Computed values

## tetragonal MgV4Ru5 (space group P4/mmm, tetragonal)
r2SCAN + SOC results
MAE: 0.019 meV per magnetic atom
spin-only saturation magnetization μ₀M_s: 0.12 T

## rhombohedral CaCoSi2 (space group R-3m, rhombohedral)
r2SCAN + SOC results
MAE: -0.16 meV per magnetic atom
spin-only saturation magnetization μ₀M_s: 0.15 T

## monoclinic Mg2CrO4 (space group C2/c, monoclinic)
r2SCAN + SOC results
MAE: 0.083 meV per magnetic atom
magnetic anisotropy field HK: 1.4 T
κ (magnetic hardness): 1.49
upper limit of the energy product: 21 kJ/m³
spin-only saturation magnetization μ₀M_s: 0.32 T